First-principles data

r2SCAN+SOC predicts that electrons in α-Ca(BH4)2 in Fddd has a largest ratio of power factor to scattering time at 300 K of 3.7 ×10¹⁰ W/(m K² s), a largest ratio of power factor to scattering time at 600 K of 10 ×10¹⁰ W/(m K² s) and a largest ratio of power factor to scattering time at 900 K of 17 ×10¹⁰ W/(m K² s). r2SCAN+SOC gives electrons in CdSeO4 in Pmn2_1 a largest ratio of power factor to scattering time at 300 K of 2.5 ×10¹⁰ W/(m K² s), a largest ratio of power factor to scattering time at 600 K of 6.8 ×10¹⁰ W/(m K² s) and a largest ratio of power factor to scattering time at 900 K of 12 ×10¹⁰ W/(m K² s). r2SCAN+SOC predicts that electrons in AlCl3 in C2/m has a largest ratio of power factor to scattering time at 300 K of 9.7 ×10¹⁰ W/(m K² s), a largest ratio of power factor to scattering time at 600 K of 24 ×10¹⁰ W/(m K² s) and a largest ratio of power factor to scattering time at 900 K of 32 ×10¹⁰ W/(m K² s). r2SCAN+SOC predicts that holes in indium aluminum selenide InAlSe2 in I4/mcm (remark: The undoped crystal's own electrons and holes change the coefficient by 10 μV/K or more up to 10²¹ per cm³ at 300 K, up to 10²¹ at 600 K and up to 10²¹ at 900 K, and the second set's often at heavier doping and lower temperature too. Those values, of which some even have their sign reversed, hang on the overlap, and on giving electrons and holes the same relaxation time. r2SCAN can close a real gap. HSE06 gives these bands no gap) has a largest ratio of power factor to scattering time at 300 K of 8.9 ×10¹⁰ W/(m K² s), a largest ratio of power factor to scattering time at 600 K of 23 ×10¹⁰ W/(m K² s) and a largest ratio of power factor to scattering time at 900 K of 33 ×10¹⁰ W/(m K² s). r2SCAN+SOC gives electrons in In2SiS3 in P-1 (remark: The undoped crystal's own electrons and holes change the coefficient by 10 μV/K or more up to 10¹⁸ per cm³ at 900 K, and the second set's often at heavier doping and lower temperature too. Those values hang on the gap, and on giving electrons and holes the same relaxation time. r2SCAN usually makes a gap too narrow. HSE06 gives these bands a gap of 1.02 eV) a largest ratio of power factor to scattering time at 300 K of 10 ×10¹⁰ W/(m K² s), a largest ratio of power factor to scattering time at 600 K of 25 ×10¹⁰ W/(m K² s) and a largest ratio of power factor to scattering time at 900 K of 40 ×10¹⁰ W/(m K² s). r2SCAN+SOC predicts that holes in CsZn2HP2O8 in Cmce (remark: The holes are so heavy that they may hop rather than move in bands, which the calculation assumes) has a largest ratio of power factor to scattering time at 300 K of 7.3 ×10¹⁰ W/(m K² s), a largest ratio of power factor to scattering time at 600 K of 9.6 ×10¹⁰ W/(m K² s) and a largest ratio of power factor to scattering time at 900 K of 9.6 ×10¹⁰ W/(m K² s). r2SCAN+SOC predicts that electrons in Hf2ZrNi4Bi4 intermetallic in I-42m (remark: The undoped crystal's own electrons and holes change the coefficient by 10 μV/K or more up to 10¹⁸ per cm³ at 600 K and up to 10¹⁹ at 900 K, and the second set's often at heavier doping and lower temperature too. Those values hang on the gap, and on giving electrons and holes the same relaxation time. HSE06 gives these bands a gap of 0.63 eV) has a peak τ-scaled power factor σS²/τ at 300 K under the constraint abs(S) ≥ 100 μV K⁻¹ of 12 ×10¹⁰ W/(m K² s). HSE06+SOC gives holes in tantalum palladium sulfide Ta2PdS6 in C2/m a largest ratio of power factor to scattering time at 300 K of 9.9 ×10¹⁰ W/(m K² s), a largest ratio of power factor to scattering time at 600 K of 24 ×10¹⁰ W/(m K² s) and a largest ratio of power factor to scattering time at 900 K of 34 ×10¹⁰ W/(m K² s). r2SCAN+SOC gives holes in TlYS2 in R-3m a largest ratio of power factor to scattering time at 300 K of 2.9 ×10¹⁰ W/(m K² s), a largest ratio of power factor to scattering time at 600 K of 7.9 ×10¹⁰ W/(m K² s) and a largest ratio of power factor to scattering time at 900 K of 14 ×10¹⁰ W/(m K² s). r2SCAN+SOC gives holes in barium zirconium sulfide Ba2ZrS4 in I4/mmm (remark: The undoped crystal's own electrons and holes change the coefficient by 10 μV/K or more up to 10¹⁹ per cm³ at 900 K, and the second set's often at heavier doping and lower temperature too. Those values, of which some even have their sign reversed, hang on the gap, and on giving electrons and holes the same relaxation time. r2SCAN usually makes a gap too narrow. HSE06 gives these bands a gap of 1.35 eV) a peak τ-scaled power factor σS²/τ at 300 K under the constraint abs(S) ≥ 100 μV K⁻¹ of 16 ×10¹⁰ W/(m K² s). HSE06+SOC gives electrons in strontium tin oxide Sr2SnO4 in P4_2/ncm a largest ratio of power factor to scattering time at 300 K of 2.6 ×10¹⁰ W/(m K² s), a largest ratio of power factor to scattering time at 600 K of 7.3 ×10¹⁰ W/(m K² s) and a largest ratio of power factor to scattering time at 900 K of 13 ×10¹⁰ W/(m K² s). HSE06+SOC gives holes in SrZnBi2 in I4/mmm a largest ratio of power factor to scattering time at 300 K of 18 ×10¹⁰ W/(m K² s), a largest ratio of power factor to scattering time at 600 K of 29 ×10¹⁰ W/(m K² s) and a largest ratio of power factor to scattering time at 900 K of 20 ×10¹⁰ W/(m K² s). HSE06+SOC predicts that electrons in mercury gallium selenide HgGa2Se2 in R-3m has a peak τ-scaled power factor σS²/τ at 600 K under the constraint abs(S) ≥ 100 μV K⁻¹ of 31 ×10¹⁰ W/(m K² s) and a peak τ-scaled power factor σS²/τ at 900 K under the constraint abs(S) ≥ 100 μV K⁻¹ of 72 ×10¹⁰ W/(m K² s). HSE06+SOC gives holes in struvite-type KMgAsO4·6H2O (remark: The holes are so heavy that they may hop rather than move in bands, which the calculation assumes) a largest ratio of power factor to scattering time at 300 K of 4.7 ×10¹⁰ W/(m K² s), a largest ratio of power factor to scattering time at 600 K of 5.0 ×10¹⁰ W/(m K² s) and a largest ratio of power factor to scattering time at 900 K of 4.4 ×10¹⁰ W/(m K² s). r2SCAN+SOC predicts that electrons in calcium lanthanum tantalum nitride Ca2LaTaN4 in Pmn2_1 has a largest ratio of power factor to scattering time at 300 K of 5.5 ×10¹⁰ W/(m K² s), a largest ratio of power factor to scattering time at 600 K of 17 ×10¹⁰ W/(m K² s) and a largest ratio of power factor to scattering time at 900 K of 32 ×10¹⁰ W/(m K² s). HSE06+SOC predicts that electrons in SnC2O4 in C2/c has a largest ratio of power factor to scattering time at 300 K of 12 ×10¹⁰ W/(m K² s), a largest ratio of power factor to scattering time at 600 K of 16 ×10¹⁰ W/(m K² s) and a largest ratio of power factor to scattering time at 900 K of 15 ×10¹⁰ W/(m K² s). HSE06+SOC predicts that electrons in Rb3VO(CO3)(O2)2 in Cm (remark: The electrons are so heavy that they may hop rather than move in bands, which the calculation assumes) has a largest ratio of power factor to scattering time at 300 K of 4.3 ×10¹⁰ W/(m K² s), a largest ratio of power factor to scattering time at 600 K of 3.4 ×10¹⁰ W/(m K² s) and a largest ratio of power factor to scattering time at 900 K of 2.6 ×10¹⁰ W/(m K² s). HSE06+SOC gives holes in CLYC (Cs2LiYCl6) a largest ratio of power factor to scattering time at 300 K of 26 ×10¹⁰ W/(m K² s), a largest ratio of power factor to scattering time at 600 K of 43 ×10¹⁰ W/(m K² s) and a largest ratio of power factor to scattering time at 900 K of 52 ×10¹⁰ W/(m K² s). r2SCAN+SOC predicts that electrons in lead titanium oxide Pb3Ti2O7 in I4/mmm has a largest ratio of power factor to scattering time at 300 K of 11 ×10¹⁰ W/(m K² s), a largest ratio of power factor to scattering time at 600 K of 21 ×10¹⁰ W/(m K² s) and a largest ratio of power factor to scattering time at 900 K of 32 ×10¹⁰ W/(m K² s). HSE06+SOC gives holes in BiSbO3 in Pnnm a largest ratio of power factor to scattering time at 300 K of 28 ×10¹⁰ W/(m K² s), a largest ratio of power factor to scattering time at 600 K of 51 ×10¹⁰ W/(m K² s) and a largest ratio of power factor to scattering time at 900 K of 59 ×10¹⁰ W/(m K² s). HSE06+SOC predicts that holes in barium tantalum oxide BaTa2O6 in Pmma has a largest ratio of power factor to scattering time at 300 K of 18 ×10¹⁰ W/(m K² s), a largest ratio of power factor to scattering time at 600 K of 31 ×10¹⁰ W/(m K² s) and a largest ratio of power factor to scattering time at 900 K of 40 ×10¹⁰ W/(m K² s). r2SCAN+SOC predicts that electrons in KAlSi3O8 in P-1 has a largest ratio of power factor to scattering time at 300 K of 3.0 ×10¹⁰ W/(m K² s), a largest ratio of power factor to scattering time at 600 K of 8.3 ×10¹⁰ W/(m K² s) and a largest ratio of power factor to scattering time at 900 K of 15 ×10¹⁰ W/(m K² s). HSE06+SOC predicts that holes in BaSrYNbO6 in P-1 has a largest ratio of power factor to scattering time at 300 K of 24 ×10¹⁰ W/(m K² s), a largest ratio of power factor to scattering time at 600 K of 31 ×10¹⁰ W/(m K² s) and a largest ratio of power factor to scattering time at 900 K of 34 ×10¹⁰ W/(m K² s). r2SCAN+SOC gives holes in indium gallium sulfide InGaS3 in Cmc2_1 a largest ratio of power factor to scattering time at 300 K of 24 ×10¹⁰ W/(m K² s), a largest ratio of power factor to scattering time at 600 K of 48 ×10¹⁰ W/(m K² s) and a largest ratio of power factor to scattering time at 900 K of 64 ×10¹⁰ W/(m K² s).